compound  space group  functional  result
CdHgSeTe  R3m  PBE  cell volume (hexagonal axes) 404.6 Å³; number of atoms in the cell 12
Ag3Hg2In3Te2Se6  P1  r²SCAN+D4  volume of the unit cell 470.5 Å³; number of atoms in the cell 16
YLu2AlN  P4/mmm  MACE-MPA-0 (machine-learned potential)  cell volume V 103.1 Å³; number of formula units Z 1
potassium nickel chromium fluoride KNiCrF6  P-31c  r²SCAN+U+rVV10  unit-cell volume (Z = 2) 265.3 Å³; volume per atom 14.74 Å³
ordered SrZr0.5Ti0.5O3  Pmm2  PBEsol  unit cell volume (10 atoms) 131.2 Å³
chromium germanide Cr5Ge  I4/mmm  r²SCAN  volume of the unit cell (24 atoms) 314.6 Å³
ordered Ba4Si0.5Ge0.5Br4  P-1  PBEsol  unit cell volume (18 atoms) 756.8 Å³; volume per atom 42.05 Å³
ScTiN2  P4/mmm  RPBE  volume of the conventional unit cell 42.70 Å³; number of formula units Z 1
Sr23Hf4OsO32  Cmmm  r²SCAN  volume of the conventional unit cell (120 atoms) 2063 Å³
Na20Sr6P3  P-3  r²SCAN  unit cell volume (Z = 1) 1149 Å³
ZrGeTe  P4/nmm  LDA  unit-cell volume 123.6 Å³; number of atoms in the cell 6; volume per atom 20.59 Å³
scandium technetium hydride Sc2TcH2  I4/mmm  PBE  volume of the conventional unit cell 124.1 Å³; number of formula units Z 2
potarite (PdHg)  -  PBEsol  cell volume V (2 atoms) 34.14 Å³
scandium gallium oxide ScGaO  R-3  r²SCAN  unit cell volume (hexagonal axes) 3054 Å³; number of atoms in the cell 216
arsenic  Pm-3m  PBE  conventional cell volume (1 atom) 21.34 Å³
SrPd2Zn4 intermetallic  P4_2/mnm  r²SCAN  volume of the conventional unit cell (14 atoms) 246.4 Å³
cubic nickel oxide  -  optB86b-vdW  unit-cell volume 71.84 Å³; number of atoms in the cell 8
neodymium zinc silicide Nd2ZnSi3  Imm2  r²SCAN  unit-cell volume (Z = 2) 247.3 Å³
juangodoyite Na2Cu(CO3)2  -  r²SCAN  volume of the unit cell (Z = 2) 253.2 Å³; volume per atom 11.51 Å³
Ta5Mo2  I4/mmm  OFR2  cell volume (Z = 2) 238.2 Å³; volume per atom 17.01 Å³
tantalum niobium tungsten selenide TaNbW2Se8  P-6m2  vdW-DF-C09  unit cell volume 250.0 Å³; number of formula units Z 1
Ta3S2O2  Pm  PBEsol  conventional cell volume (14 atoms) 227.5 Å³
niobium dioxide  P6_3/mmc  LDA  unit cell volume 72.72 Å³; number of formula units Z 2; volume per atom 12.12 Å³
CuHgSeCl  Pbam  r²SCAN  conventional cell volume (Z = 4) 385.0 Å³